Simulation summary

[r²SCAN] NaCl-type GaTe: calculated band gap = 0.00 eV; vs measured: GaTe (monoclinic, C2/m): band gap 1.7 eV
[r²SCAN] GaIn₅Te₈ (I4̄, No. 82), uniaxial strain ∥ [001]: +1.5%: calculated band gap = 0.00 eV
[HSE] Cu₆NbY₂ (P6/mmm, No. 191): calculated band gap = 0.00 eV
[r2SCAN+rVV10] HgIn2I8 (C2/m): calculated band gap = 1.59 eV
[M06-SX] GaN₂Sc (P4mm, No. 99), same cell size and shape as ScAlN₂: calculated band gap = 1.72 eV
[DD-r2SCANH] Te2SeSO8 (Cm), -1.6% uniaxial strain along [100]: calculated band gap = 5.02 eV
[HISS] MgZn3Ge4As8 (P1): calculated band gap = 1.50 eV
[r2SCAN+rVV10] Hf3SiO8 (I-42m): calculated band gap = 5.14 eV
[GGA-PBEsol] Hg₂S₂Te₃Zn₃ (R3m, No. 160), uniaxial strain ∥ [11̄00]: -3%: calculated band gap = 0.00 eV
[r²SCAN] Au₄Mg₃Ta₃W₂ (P4/mmm, No. 123): calculated band gap = 0.00 eV
[TPSSh] GaAlAs2 (P21/m), on the lattice of GaAlP2: calculated band gap = 0.66 eV
[HSE] Lu₂Ti₁.₈Sn₀.₂O₇ (Fd3̄m, No. 227), random substitutional alloy (remark: The cell didn't keep the structure that is given, since the atoms of one kind of site moved 0.20 Å together, so its values are those of a distorted form): calculated band gap = 4.58 eV
[GW (G0W0@r2SCAN)] Cs4IF3 (Pm-3m): calculated band gap = 6.83 eV
[r²SCAN] Ta2VRu3 (Pmma): calculated band gap = 0.00 eV
[r²SCAN] BaNb₄O₁₁ (P6₃22, No. 182): calculated band gap = 3.18 eV
[GGA-PBEsol] Co₇Cu (P6̄m2, No. 187): calculated band gap = 0.00 eV